Simulation summary

Crystal  Symmetry  Theory  Formation energy [eV per atom]
Al3 Au1 Pd2  P4/mmm  r2SCAN meta-GGA  -0.70
Bi6NbO12  R-3  r2SCAN meta-GGA  -1.54